{"formula": "Nb4N5", "sg": "I4/m", "case": "(101) surface plane, outermost layer N, subsurface Nb", "xc": "r2SCAN meta-GGA", "work function [eV]": 3.6}
{"formula": "Fe2Ir3Zn", "sg": "P4/mmm", "case": "(110) surface plane, 7.6 Å film", "xc": "DFT (PBEsol)", "work function [eV]": 5.1}
{"formula": "CeCo2Si2", "sg": "I4/mmm", "case": "(102) surface plane", "xc": "r2SCAN meta-GGA", "work function [eV]": 4.2}
{"formula": "Er5Mg24", "sg": "I-43m", "case": "(100) surface plane, outermost layer 2 Mg, subsurface 4 Mg", "xc": "r2SCAN meta-GGA", "work function [eV]": 3.4}
{"formula": "Hf3Ti2In", "case": "(010) film, about 13 Å thick ({110} on the underlying tetragonal axes), with Mn for the outermost Ti", "xc": "DFT (PBEsol)", "work function [eV]": 3.8}
{"formula": "IrPt6Ge", "sg": "Fm-3m", "case": "(211) surface", "xc": "r2SCAN meta-GGA", "work function [eV]": 5.2}
{"formula": "Ti2S3", "sg": "C2/m", "case": "(131) surface plane, outermost layer Ti2S3, subsurface Ti2S3", "xc": "r2SCAN meta-GGA", "work function [eV]": 4.5}
{"formula": "B2 ScAl", "sg": "Pm-3m", "case": "(210) surface plane", "xc": "r2SCAN meta-GGA", "work function [eV]": 3.7}
{"formula": "Y6C3Te2", "sg": "C2/m", "case": "(001) surface plane", "xc": "r2SCAN meta-GGA", "work function [eV]": 4.5}
{"formula": "TaMoSi2C4", "sg": "P3m1", "case": "(11-20) surface, 7.8 Å film", "xc": "DFT (PBEsol)", "work function [eV]": 4.6}
{"formula": "Zr2Ti2C3", "sg": "C2/m", "case": "(101) surface plane", "xc": "r2SCAN meta-GGA", "work function [eV]": 3.5}
{"formula": "BaNi2Al5", "sg": "Immm", "case": "(100) surface plane, outermost layer BaNi2Al5, subsurface BaNi2Al5", "xc": "r2SCAN meta-GGA", "work function [eV]": 3.8}